Compound; Space group; Case; Method; Remark; Result
AgZn8; C2/m; -; r²SCAN; -; "plasma frequency 7.02 eV; rms Fermi velocity 11.0 ×10⁵ m/s; resistivity times mean free path 12.6 ×10⁻¹⁶ Ω m²; lowest plasma frequency 6.50 eV; highest plasma frequency 7.76 eV; resistivity times mean free path along best axis 10.9 ×10⁻¹⁶ Ω m²"
Rh4In3Al; P4/mmm; -; r²SCAN; -; "field gradient Vzz (Al) -0.08 ×10²¹ V/m²; field gradient's asymmetry (Al) 0.00; quadrupole coupling size (Al) 0.284 MHz; highest NQR line (Al) 0.085 MHz"
ordered Hf0.5Ti0.5Mn2; F-43m; titanium-site zirconium, site fraction 1/4; N12; -; substitution energy 0.2 eV
WBr2Cl2; C2/m; -; r²SCAN+U+rVV10; -; "energy above hull 22 meV/atom; density 5.12 g/cm³"
Cu2PdSnS4; I-42m; -; r²SCAN; -; "field gradient Vzz (S) 9.28 ×10²¹ V/m²; field gradient's asymmetry (S) 0.29; quadrupole coupling size (S) 15.6 MHz; highest NQR line (S) 7.89 MHz"
YI3; -; yttrium-site hafnium in a sheet, site fraction 1/8; GGA-PBEsol; -; substitution energy 2.9 eV
β-AlGaO3/β-Al0.5In0.25Ga1.25O3 (substrate: β-Ga2O3(010)); -; -; a dielectric-dependent hybrid with spin–orbit coupling; this method failed a lab check: barrier for holes; hole barrier from the first layer into the second -0.090 eV
Rb2OsCl4F2; I4/mmm; -; r²SCAN+rVV10; -; mean spins with what they induce (Os) 2 μB
Gd2In; P6_3/mmc; -; r²SCAN; metallic, and in good metals electrons carry most of the heat; "bulk over shear modulus 2.07; longitudinal sound speed 3.28 km/s; transverse sound speed 1.78 km/s; mean sound speed 1.98 km/s; Debye temperature 193 K; minimum lattice thermal conductivity 0.40 W/(m K)"
maricite-type AgMgVO4; -; (100) facet, terminated by a half-occupied layer of Mg, with 3 O beneath, from the bulk band edges; r²SCAN; -; surface electron affinity 2.9 eV
BaV2O6; C2/m; -; r²SCAN; -; computed least direct gap 2.89 eV
HfNiSi; Pnma; Ni and Si on each other's sites, charge: 0; r²SCAN; -; energy to exchange two nearby atoms 2.45 eV
pachnolite (NaCaAlF6·H2O); -; -; r²SCAN shifted to the HSE06 gap; -; "onset of direct absorption at 1 per μm 9.17 eV; computed onset above band gap 0.09 eV; onset of direct absorption at 10 per μm 10.19 eV; direct absorption at 589 nm 0.00 per μm; efficiency of an ideal solar cell 0.5 μm thick by direct absorption 0.0 %"
Ba5SnTe6; C2/m; tin-on-tellurium antisite, 4i position, fractional coordinates 0.26, 0, 0.74; DD-RSH-CAM; further charges may be stable; "transition level above valence band (+4/+2) 1.23 eV; transition level below conduction band (+4/+2) 1.32 eV; transition level above valence band (+2/0) 1.38 eV; transition level below conduction band (+2/0) 1.17 eV; transition level above valence band (0/-1) 1.57 eV; transition level below conduction band (0/-1) 0.98 eV"
Cs2VH4F10; P21/c; -; HSE; -; computed band gap 3.6 eV
CsInPo2; I4/mcm; -; r²SCAN+rVV10 shifted to the HSE06 gap; -; "refractive index at long wavelengths 2.80; electronic permittivity 7.84; refractive index at 589 nm 3.66; birefringence at long wavelengths 0.306; birefringence at 589 nm 0.434; onset of direct absorption at 1 per μm 1.86 eV"
Sr3La3ScSe8; R-3m; neutral La vacancy, 30-atom cell; r²SCAN+D3(BJ)-ATM; -; density of states within about 0.4 eV of the Fermi level 0.198 states/eV per atom
Cu2Zn6Al; C2/m; -; r²SCAN; -; "interband ε2 (3 eV) 7.5; interband ε2 (5 eV) 4.3"
Sr2Ca(BO3)2; C2/m; holes; r²SCAN with spin–orbit coupling; -; "Seebeck coefficient at 300 K (doping 1e+18 per cm³) 640 μV/K; Seebeck coefficient at 300 K (doping 1e+19 per cm³) 442 μV/K; Seebeck coefficient at 300 K (doping 1e+20 per cm³) 245 μV/K; Seebeck coefficient at 300 K (doping 1e+21 per cm³) 74 μV/K"
Dy3AlC; Pm-3m; holes; r²SCAN with spin–orbit coupling; The undoped crystal's own electrons and holes change the coefficient by 10 μV/K or more up to 10²⁰ per cm³ at 300 K, up to 10²¹ at 600 K and up to 10²¹ at 900 K, and the second set's often at heavier doping and lower temperature too. Those values, of which some even have their sign reversed, hang on the overlap, and on giving electrons and holes the same relaxation time. r2SCAN can close a real gap. In the DFT code and without spin-orbit coupling, HSE06 gives these bands no gap; "Seebeck coefficient at 600 K (doping 1e+18 per cm³) -20 μV/K; Seebeck coefficient at 600 K (doping 1e+19 per cm³) -18 μV/K; Seebeck coefficient at 600 K (doping 1e+20 per cm³) 5 μV/K; Seebeck coefficient at 600 K (doping 1e+21 per cm³) 93 μV/K"
Na3Tl3GeI8; R-3m; -; r²SCAN+rVV10; -; "rms displacement at 298 K (Na, c) 0.204 Å; rms displacement at 298 K (Na, perpendicular to c) 0.182 Å; rms displacement at 298 K (Tl, c) 0.173 Å; rms displacement at 298 K (Tl, perpendicular to c) 0.204 Å; rms displacement at 298 K (Ge, c) 0.162 Å; rms displacement at 298 K (Ge, perpendicular to c) 0.165 Å"
ScMnAsO; P4/nmm; +1% biaxial strain in the (001) plane; CHGNet 0.3.0 (machine-learned potential); -; "energy relative to the unstrained cell 1.402 meV/atom; mean in-plane stress, positive in tension 1.367 GPa"
Nb2Pd2Pt; Immm; -; r²SCAN; -; "electrons per atom (filled shells, Nb 4d) 4.2; band centre from the Fermi level (filled shells, Nb 4d) -2.58 eV; electrons per atom (filled shells, Pd 4d) 9.2; band centre from the Fermi level (filled shells, Pd 4d) -3.53 eV; electrons per atom (filled shells, Pt 5d) 8.8; band centre from the Fermi level (filled shells, Pt 5d) -4.06 eV"
Cu3Si4; I4/mmm; -; PET-OMat-S (machine-learned potential); -; lowest optical phonon at the zone centre (negative if imaginary) 27.57 cm⁻¹